Simulation summary

formula, space group, case, functional, surface energy [J/m2]
(100) Zn2GeTe4 surface, I-42m, -, r2SCAN+rVV10, 0.5
In2O3 (indium oxide), Ima2, (110) facet, DFT (r2SCAN), 1.1
NdNiC2 (neodymium nickel carbide), Amm2, "(100) facet, outermost layer half a layer of Nd, subsurface NiC2", DFT (r2SCAN), 1.8
(001) intermetallic Ca2Pd2Bi surface, Immm, -, DFT (r2SCAN), 0.8